compound	space group	system	method	remark	result
orthorhombic HfAuSi	Pnma, orthorhombic	-	r2SCAN	-	imaginary part of the dielectric constant due to interband transitions at 0.5 eV 50; imaginary part of the dielectric constant due to interband transitions at 0.75 eV 33; imaginary part of the dielectric constant due to interband transitions at 1 eV 22; imaginary part of the dielectric constant due to interband transitions at 1.25 eV 19; imaginary part of the dielectric constant due to interband transitions at 1.5 eV 16; imaginary part of the dielectric constant due to interband transitions at 2 eV 23
orthorhombic Cd3Be2S5	Imm2, orthorhombic	-	PBEsol	-	compression modulus 72 GPa
phosphophyllite (Zn2Fe(PO4)2·4H2O)	-	-	r²SCAN+U	-	elastic modulus c46 2.2 GPa
Cd2SeS	I-42d	-	r²SCAN+rVV10	-	electron effective mass 0.13 m_e
MgGaAlTe2Se2	P1	electrons	HSE06 + SOC	-	thermopower at 300 K for a doping level of 1e+18 cm⁻³ -418 uV/K; thermopower at 300 K for a doping level of 1e+19 cm⁻³ -231 uV/K; thermopower at 300 K for a doping level of 1e+20 cm⁻³ -97 uV/K; thermopower at 300 K for a doping level of 1e+21 cm⁻³ -32 uV/K
Ca2Ta2O7(110) [Fd-3m]/CuGaS2(110) [I-42d]	-	-	r²SCAN+rVV10	-	work per unit area to separate the interface into two free surfaces 0.738 J/m²; shortest nearest-neighbor distance across the interface 1.89 Å; interface dipole -1.02 eV
monoclinic C7H8FNO2S	P21/c, monoclinic	-	r²SCAN+rVV10	-	effective mass of electrons along the crystallographic b axis 1.1 m_e; electron m* (∥ c) 2.0 m_e
orthorhombic CuInTiS4	Imma, orthorhombic	-	HSE06 + SOC	-	intrinsic Seebeck coefficient along the c axis at 300 K 178 uV/K; intrinsic Seebeck coefficient along the c axis at 600 K 202 uV/K; intrinsic Seebeck coefficient along the c axis at 900 K 207 uV/K
trigonal La6Ir2Pt	P-31m, trigonal	-	r2SCAN	-	atomic volume 34 A^3/atom
monoclinic CsReOF6	P21/c, monoclinic	-	r2SCAN	without LO-TO splitting	highest phonon wavenumber at q = 0 (without LO–TO splitting) 1045 cm-1
PtCr2O6	Pnnm	at 600 K	r²SCAN+U	-	heat-carrier mean free path (median) 47 nm; median group speed of heat-conducting phonon modes 3.3 km/s; median relaxation time τ of the heat carriers 12 ps
tetragonal ordered Ba0.5Sr0.5F2	I41/amd, tetragonal	-	r2SCAN	-	atomic volume 18 A^3/atom
Ti4C3Ge	P63/mmc	-	LDA	doubtful: it includes the strain energy of another functional's geometry	enthalpy of formation -0.9 eV atom⁻¹
tetragonal IrCu	P4/nmm, tetragonal	-	PBEsol	without LO-TO splitting	highest phonon wavenumber at q = 0 (without LO–TO splitting) 246 cm-1
monoclinic Cu3GeSe3S	Cm, monoclinic	-	r2SCAN	-	enthalpy of formation -0.3 eV atom⁻¹
monoclinic Ba2Ag(BO3)2	C2/m, monoclinic	-	r2SCAN	-	elastic modulus c11 68.3 GPa; elastic modulus c12 48.0 GPa; elastic modulus c13 36.9 GPa; elastic modulus c22 203 GPa; elastic modulus c23 69.1 GPa; elastic modulus c33 123 GPa
tetragonal Ti2Fe2CoRhGa2	P-4m2, tetragonal	-	r2SCAN	-	nearest-neighbour bond length d(Co–Ga) 2.51 Å; nearest-neighbour bond length d(Fe–Ga) 2.51 Å; nearest-neighbour bond length d(Ti–Fe) 2.51 Å; nearest-neighbour bond length d(Ti–Rh) 2.55 Å
I-42d CdSnAs2(100) on I-42d CuAlTe2(001), fit 2	-	-	r²SCAN+rVV10 with dielectric-dependent hybrid r²SCAN band edges	not checked against measurements	valence-band edge of CdSnAs2 above that of CuAlTe2 -0.18 eV; conduction-band edge of CdSnAs2 above that of CuAlTe2 -2.23 eV
SrCaAuBi	F-43m	-	BEEF-vdW	-	lowest Γ-point phonon frequency excluding acoustic modes (imaginary reported as negative) 40.87 cm-1
monoclinic Hf3Cu4Zn2	C2/m, monoclinic	-	r2SCAN	-	shear modulus 36.5 GPa; Young's modulus of elasticity 99.3 GPa; Poisson's ratio (μ) 0.36; theoretical density 11.1 g cm⁻³; bulk modulus 102 GPa; universal anisotropy factor AU 3.7
orthorhombic BeGeN2	Pna21, orthorhombic	n-type carriers	HSE06 + SOC	-	thermopower at 600 K for a doping level of 1e+18 cm⁻³ -455 uV/K; thermopower at 600 K for a doping level of 1e+19 cm⁻³ -262 uV/K; thermopower at 600 K for a doping level of 1e+20 cm⁻³ -100 uV/K
tetragonal Ta4FeAs	P4/mcc, tetragonal	-	r2SCAN	-	density of states at the Fermi energy including spin-orbit interaction 0.57 per eV per atom
BaCo4Sb12	Im-3	-	r2SCAN	-	nearest-neighbour bond length d(Co–Sb) 2.58 Å; nearest-neighbour bond length d(Ba–Sb) 3.47 Å
Ge4Se9	Pca21	S on Se's site, site 4a at 0.18 0.54 0.81, in the growth that favours it most	r²SCAN+rVV10 with HSE06 band edges	-	defect formation energy ΔHD,q (q = +2, EF = EV) 0.94 eV; defect formation energy ΔHD,q (q = 0, EF = EV) -0.02 eV